First-principles data

formula	space group	case	functional	result
tetragonal F2FeHgO	I4_122	-	r2SCAN+U	density 7.06 g/cm³; energy above competing phases -21 meV/atom
tetragonal Cu2Ga	I4/mmm	-	PBEsol	calculated band gap 0.00 eV
tetragonal AlLaO6PbTi	P4_2/mmc	biaxially strained by -3% in the (001) plane, cell otherwise fixed	r2SCAN	hole mass (harmonic mean over directions) 0.740 m_e; energy relative to the unstrained cell 34.41 meV/atom; mean in-plane stress, positive in tension -16.69 GPa
GaAlN2	P3m1	-	PBEsol	volume 10.9 Å³/atom
hexagonal MnPRu	P-62m	-	r2SCAN	largest atomic moment 3.75 μB; size of the spin polarisation at Fermi level 62 %
MgZnSe2	P3m1	+2% biaxial strain in the (0001) plane, other dimensions held	HSE06@PBE	calculated smallest direct gap 2.448 eV
rhombohedral BrClK2O6	R3m	-	SevenNet-0 (machine-learned potential)	formation energy -0.74 eV/atom
tetragonal H5RhSr2	I4mm	-	HSE06	calculated band gap 1.11 eV
cubic CaS4Sr3	Pm-3m	-	PBE	shear modulus (Hill average) 33.55 GPa; Young's modulus (Hill average) 82.41 GPa; energy of mixing from SrS and CaS in the Fm-3m structure 20.71 meV/atom; Poisson's ratio (Hill average) 0.228; longitudinal speed of sound in a polycrystal 5.344 km/s; transverse speed of sound in a polycrystal 3.171 km/s
rutile GeO2	P42/mnm	-	an optimally tuned hybrid (PBE-based, with a spin-orbit correction)	calculated excess of the least direct gap over the band gap, by the optimally tuned hybrid 0.00 eV
tetragonal BaNNi	P4_2/mmc	-	r2SCAN+rVV10	formation energy -0.56 eV/atom
SrCdAl	Imma	-	PBE	formation energy -0.25 eV/atom
tetragonal As4Co2Y9	P4/mbm	-	PBE	volume 23.4 Å³/atom
tetragonal KO5RbSrW	P4/nmm	-	r2SCAN, harmonic	lowest optical phonon at Γ (negative if imaginary) by r2SCAN 54 cm⁻¹; highest phonon at Γ without the LO shift by r2SCAN 871 cm⁻¹; lowest phonon among the waves that double the cell (negative if imaginary) by r2SCAN -25 cm⁻¹; most imaginary phonon (negative, or 0 if there is none) by r2SCAN -25 cm⁻¹; top of the phonon spectrum by r2SCAN 887 cm⁻¹
orthorhombic Na2PtSe2	Cmc2_1	-	DD-r2SCANH with spin-orbit coupling	calculated band gap 2.06 eV
orthorhombic Br3Cl3Cs2Cu2	Fmm2	with the lattice vectors of Cs2Au2Br3Cl3	HSE06	calculated band gap 0.80 eV